{"formula": "Pb3OSeS", "sg": "P2_1/m, no. 11", "xc": "r²SCAN+rVV10", "electrons per atom (filled shells, Se 4p)": 4.6, "band centre from the valence band top (filled shells, Se 4p) [eV]": -1.92, "electrons per atom (filled shells, S 3p)": 4.6, "band centre from the valence band top (filled shells, S 3p) [eV]": -2.53}
{"formula": "Hf2Pd2Cu2InAl", "sg": "P-4m2", "xc": "r2SCAN meta-GGA", "electrons per atom (filled shells, Hf 5d)": 3.1, "band centre from the Fermi level (filled shells, Hf 5d) [eV]": -2.68, "electrons per atom (filled shells, Pd 4d)": 9.2, "band centre from the Fermi level (filled shells, Pd 4d) [eV]": -3.89, "electrons per atom (filled shells, Cu 3d)": 9.7, "band centre from the Fermi level (filled shells, Cu 3d) [eV]": -3.41}
{"formula": "Hf2TaIn", "sg": "P4/mmm, no. 123", "xc": "r2SCAN meta-GGA", "electrons per atom (filled shells, Hf 5d)": 3.0, "band centre from the Fermi level (filled shells, Hf 5d) [eV]": -1.62, "electrons per atom (filled shells, Ta 5d)": 4.1, "band centre from the Fermi level (filled shells, Ta 5d) [eV]": -1.29, "electrons per atom (filled shells, In 5s)": 1.1, "band centre from the Fermi level (filled shells, In 5s) [eV]": -6.11}
{"formula": "Ti5RhGa2", "sg": "I4/mmm", "xc": "r2SCAN meta-GGA", "electrons per atom (filled shells, Ga 4p)": 2.6, "band centre from the Fermi level (filled shells, Ga 4p) [eV]": -2.91}
{"formula": "Ca3Au2Sb", "sg": "P-3m1, no. 164", "xc": "r2SCAN meta-GGA", "electrons per atom (filled shells, Au 5d)": 9.9, "band centre from the Fermi level (filled shells, Au 5d) [eV]": -4.66, "electrons per atom (filled shells, Sb 5s)": 1.8, "band centre from the Fermi level (filled shells, Sb 5s) [eV]": -9.55, "electrons per atom (filled shells, Sb 5p)": 4.8, "band centre from the Fermi level (filled shells, Sb 5p) [eV]": -2.50}
{"formula": "Cu3BSe4", "sg": "I-42m, no. 121", "xc": "r2SCAN meta-GGA", "electrons per atom (filled shells, Cu 3d)": 9.6, "band centre from the Fermi level (filled shells, Cu 3d) [eV]": -2.53, "electrons per atom (filled shells, B 2p)": 2.3, "electrons per atom (filled shells, Se 4p)": 4.5, "band centre from the Fermi level (filled shells, Se 4p) [eV]": -3.70}
{"formula": "LaRu2Ga3", "sg": "P6/mmm, no. 191", "xc": "r2SCAN meta-GGA", "electrons per atom (filled shells, La 5d)": 2.1, "band centre from the Fermi level (filled shells, La 5d) [eV]": -2.33, "electrons per atom (filled shells, La 4f)": 0.2, "band centre from the Fermi level (filled shells, La 4f) [eV]": -1.78, "electrons per atom (filled shells, Ru 4d)": 7.4, "band centre from the Fermi level (filled shells, Ru 4d) [eV]": -2.12}
{"formula": "LuNiBC", "sg": "P4/nmm, no. 129", "xc": "r2SCAN meta-GGA", "electrons per atom (filled shells, Lu 5d)": 2.0, "electrons per atom (filled shells, Lu 4f)": 14, "band centre from the Fermi level (filled shells, Lu 4f) [eV]": -4.00, "electrons per atom (filled shells, Ni 3d)": 8.8, "band centre from the Fermi level (filled shells, Ni 3d) [eV]": -2.45, "electrons per atom (filled shells, B 2p)": 2.6}
{"formula": "MoSe2", "sg": "P-6m2", "xc": "r²SCAN+rVV10", "electrons per atom (filled shells, Mo 4d)": 5.2, "band centre from the valence band top (filled shells, Mo 4d) [eV]": -2.95, "electrons per atom (filled shells, Se 4p)": 4.2, "band centre from the valence band top (filled shells, Se 4p) [eV]": -3.46}
{"formula": "Pt2TiIn", "sg": "Pmmn, no. 59", "xc": "r2SCAN meta-GGA", "electrons per atom (filled shells, In 5p)": 2.5, "band centre from the Fermi level (filled shells, In 5p) [eV]": -4.03}
{"formula": "TlP3O9", "sg": "Cc", "xc": "r2SCAN meta-GGA", "electrons per atom (filled shells, Tl 6s)": 0.7, "band centre from the valence band top (filled shells, Tl 6s) [eV]": -6.38, "electrons per atom (filled shells, Tl 6p)": 0.7, "band centre from the valence band top (filled shells, Tl 6p) [eV]": -4.45, "electrons per atom (filled shells, P 3p)": 1.1, "band centre from the valence band top (filled shells, P 3p) [eV]": -5.70}
{"formula": "Cs2SnBr4Cl2", "sg": "C2/m, no. 12", "xc": "r²SCAN+rVV10", "electrons per atom (filled shells, Cs 5p)": 6.0, "band centre from the valence band top (filled shells, Cs 5p) [eV]": -6.47, "electrons per atom (filled shells, Sn 5s)": 1.1, "band centre from the valence band top (filled shells, Sn 5s) [eV]": -7.56, "electrons per atom (filled shells, Sn 5p)": 1.8, "electrons per atom (filled shells, Br 4p)": 5.5}
{"formula": "LiBa2PaS5", "sg": "Cmc2_1, no. 36", "xc": "r²SCAN+rVV10", "electrons per atom (filled shells, Ba 5p)": 6.0, "band centre from the valence band top (filled shells, Ba 5p) [eV]": -11.71, "electrons per atom (filled shells, Pa 6d)": 2.8, "electrons per atom (filled shells, Pa 5f)": 1.7, "band centre from the valence band top (filled shells, Pa 5f) [eV]": -1.33, "electrons per atom (filled shells, S 3p)": 4.9}
{"formula": "Sr4SnTe5", "sg": "I4, no. 79", "xc": "r²SCAN+rVV10", "electrons per atom (filled shells, Sn 5s)": 1.9, "band centre from the valence band top (filled shells, Sn 5s) [eV]": -5.41, "electrons per atom (filled shells, Sn 5p)": 1.9, "electrons per atom (filled shells, Te 5s)": 1.8, "band centre from the valence band top (filled shells, Te 5s) [eV]": -10.12, "electrons per atom (filled shells, Te 5p)": 5.2}
{"formula": "Ti5GeSb3", "sg": "P6_3/mcm, no. 193", "xc": "r2SCAN meta-GGA", "electrons per atom (filled shells, Ti 3d)": 3.1, "band centre from the Fermi level (filled shells, Ti 3d) [eV]": -1.98, "electrons per atom (filled shells, Ge 4s)": 1.4, "band centre from the Fermi level (filled shells, Ge 4s) [eV]": -9.47, "electrons per atom (filled shells, Ge 4p)": 3.0, "band centre from the Fermi level (filled shells, Ge 4p) [eV]": -3.75}
{"formula": "C3H12BN", "sg": "P2_1/c, no. 14", "xc": "r²SCAN+rVV10", "electrons per atom (filled shells, C 2p)": 3.1, "band centre from the valence band top (filled shells, C 2p) [eV]": -3.39, "electrons per atom (filled shells, H 1s)": 0.8, "band centre from the valence band top (filled shells, H 1s) [eV]": -3.34, "electrons per atom (filled shells, B 2p)": 2.5, "band centre from the valence band top (filled shells, B 2p) [eV]": -0.87}